DFT results

When Sr2MgPt3As4 (P-4m2) is calculated with r2SCAN meta-GGA, the unit cell volume is 205.4 Å³ and the number of formula units Z is 1.
When TiTaC (Pnma) is calculated with r2SCAN meta-GGA, the cell volume V (Z = 4) is 161.3 Å³ and the volume per atom is 13.44 Å³.
When ordered Sr0.8Ca0.2O (C2/m) is calculated with r²SCAN0, the conventional cell volume (20 atoms) is 325.8 Å³.
When MoWO6 (P4mm) is calculated with LAK, the unit cell volume is 114.6 Å³, the number of atoms in the cell is 8 and the volume per atom is 14.32 Å³.
We ran DFT (PBEsol) on PdHgP4 (Pc) and found that its volume of the unit cell is 216.8 Å³ and its number of atoms in the cell is 12.
We ran GFN1-xTB (tight binding) on NiSi2 (nickel disilicide) (Fm-3m) and found that its conventional cell volume (12 atoms) is 179.5 Å³.
We ran r2SCAN meta-GGA on ScPd12Sn3 (P4/mmm) and found that its volume of the conventional unit cell (16 atoms) is 255.0 Å³.
We ran PET-MAD (a learned potential that was trained on r²SCAN), at its own relaxed structure and not DFT's on BeAl6O10 (P21/c) and found that its unit cell volume (136 atoms) is 1178 Å³.
When TaNbAsP3 (P1) is calculated with DFT (PBEsol), the volume of the unit cell is 96.82 Å³ and the number of atoms in the cell is 6.
We ran DFT-LDA on Ta2MoWS8 (Pmm2) and found that its cell volume V (12 atoms) is 210.9 Å³.
When BiNiO3 (bismuth nickelate) (R3c) is calculated with PET-OMat-S (machine-learned potential) (remark: doubtful: it relaxed to a cell whose proportions differ from the given one's by over 8%), the unit cell volume (hexagonal axes, Z = 6) is 386.0 Å³.
When Ti2MnPt (Fm-3m) is calculated with r2SCAN meta-GGA, the unit cell volume is 241.1 Å³ and the number of formula units Z is 4.
When PbPtI6 (C2/m) is calculated with r²SCAN+rVV10, the cell volume is 680.6 Å³, the number of atoms in the cell is 16 and the volume per atom is 42.54 Å³.
We ran PET-OMAD-S (machine-learned potential) on ordered Zr0.5Ti0.5O2 (R-3m) and found that its unit-cell volume (hexagonal axes, 18 atoms) is 179.2 Å³ and its volume per atom is 9.957 Å³.
We ran DFT-LDA on K2BiSbO4 (C2) and found that its cell volume V is 278.8 Å³ and its number of atoms in the cell is 16.
We ran r²SCAN+rVV10 on ScVMoO7 (R3m) and found that its unit-cell volume (hexagonal axes, 30 atoms) is 413.1 Å³.
When Ag2HgGeTe4 (I-42m) is calculated with PET-OMAD-S+D3(BJ) (machine-learned potential), the cell volume V (Z = 2) is 484.2 Å³ and the volume per atom is 30.26 Å³.
When TaSe2 (tantalum diselenide) (P63/mmc) is calculated with PBE+D3(BJ), the volume of the conventional unit cell (Z = 2) is 128.5 Å³ and the volume per atom is 21.42 Å³.
We ran r²SCAN+D4 on TiSe5 (Cmcm) and found that its cell volume is 590.2 Å³ and its number of formula units Z is 4.
We ran SevenNet-0 (machine-learned potential) on Mg2CdO3 (Immm) and found that its unit-cell volume (12 atoms) is 132.9 Å³.
When TiZrCrMo3 (R3m) is calculated with PET-OMat-S (machine-learned potential), the cell volume (hexagonal axes, 18 atoms) is 303.1 Å³.
We ran DFT (PBEsol) on Al6O (R-3m) and found that its cell volume (hexagonal axes) is 901.4 Å³, its number of formula units Z is 6 and its volume per atom is 21.46 Å³.
When Cs2SnBr6 (cesium tin(IV) bromide) (Fm-3m) is calculated with DFT (PBE), the cell volume (36 atoms) is 1424 Å³.
When VBrF (I41md) is calculated with r²SCAN+U, the unit cell volume is 494.6 Å³ and the number of formula units Z is 8.
When CaPb2I6 (R-3) is calculated with vdW-DF-cx, the volume of the unit cell (hexagonal axes) is 1111 Å³ and the number of formula units Z is 3.
When rock salt lead(II) selenide is calculated with r2SCAN meta-GGA, the cell volume V is 236.1 Å³ and the number of formula units Z is 4.
When CaTa4N3 (R-3m) is calculated with r2SCAN meta-GGA, the conventional cell volume (hexagonal axes, 24 atoms) is 320.6 Å³ and the volume per atom is 13.36 Å³.
When MgCoCm2O6 (P21/c) is calculated with r²SCAN+U, the conventional cell volume (20 atoms) is 224.4 Å³.
We ran r²SCAN+rVV10 on Ba2SrBi2 (Cmc21) and found that its cell volume V (20 atoms) is 904.6 Å³.
When DyAu2Ga (P21/c) is calculated with DFT (PBE), the cell volume (16 atoms) is 320.6 Å³.
When NiCu2Sn2 (P-6m2) is calculated with r2SCAN meta-GGA, the conventional cell volume is 81.05 Å³ and the number of formula units Z is 1.
We ran DFT (PBEsol) on InGa3N4 (Pm) and found that its cell volume is 98.62 Å³ and its number of formula units Z is 1.